First-principles data

r2SCAN+U run on RaCoTeO6 [C2] finished: average partial charge on radium by Bader partitioning = 1.75 e, average partial charge on cobalt by Bader partitioning = 1.69 e, average partial charge on tellurium by Bader partitioning = 3.38 e, average partial charge on oxygen by Bader partitioning = -1.14 e
r²SCAN run on Ag₉InAl₂ [P4/mmm, no. 123] finished: average partial charge on silver by Bader partitioning = -0.27 e, average partial charge on indium by Bader partitioning = 0.44 e, average partial charge on aluminum by Bader partitioning = 1.01 e
r²SCAN run on Mn2As [P4/nmm] finished: average partial charge on manganese by Bader partitioning = 0.64 e, average partial charge on arsenic by Bader partitioning = -1.27 e
r2SCAN+rVV10 run on beta-Pb₃(PO₄)₂ finished: average partial charge on lead by Bader partitioning = 1.53 e, average partial charge on phosphorus by Bader partitioning = 3.85 e, average partial charge on oxygen by Bader partitioning = -1.54 e
r2SCAN+rVV10 run on FrLiCdPo₂ [I-4m2, no. 119] finished: average partial charge on francium by Bader partitioning = 0.76 e, average partial charge on lithium by Bader partitioning = 0.88 e, average partial charge on cadmium by Bader partitioning = 0.39 e, average partial charge on polonium by Bader partitioning = -1.01 e
r²SCAN run on YMgNiZn [F-43m, no. 216] finished: average partial charge on yttrium by Bader partitioning = 1.50 e, average partial charge on magnesium by Bader partitioning = 1.51 e, average partial charge on nickel by Bader partitioning = -1.64 e, average partial charge on zinc by Bader partitioning = -1.36 e
r²SCAN run on SrCu₄Si [Cmmm, no. 65] finished: average partial charge on strontium by Bader partitioning = 1.34 e, average partial charge on copper by Bader partitioning = -0.26 e, average partial charge on silicon by Bader partitioning = -0.31 e
r²SCAN run on SrAuSn₂ [P2₁/m, no. 11] finished: average partial charge on strontium by Bader partitioning = 1.43 e, average partial charge on gold by Bader partitioning = -1.15 e, average partial charge on tin by Bader partitioning = -0.14 e